Computed values

1. rhombohedral aluminum zirconium nitride (Al2ZrN2) (space group R-3m), in the Sc2ZrN2 lattice: r2SCAN+D3(BJ) lowest Γ-point phonon frequency excluding acoustic modes (imaginary reported as negative) 112.9 cm⁻¹
2. ZnGa2Se4(100) covered by ZnSe(100): r2SCAN+rVV10 interfacial work of separation 1.65 J/m2, shortest interfacial contact distance 2.36 Å, potential step due to the interface dipole 0.571 eV
3. InAs(110) with a ScAg overlayer: r2SCAN interfacial energy -0.95 J/m2
4. HfZr3O8 (space group I-42m): HSE06 electronic contribution to the dielectric constant 4.66, refraction index 2.16, n_max − n_min 0.105, sub-bandgap reflectance 0.135, α_e 17.7 Å³ per formula unit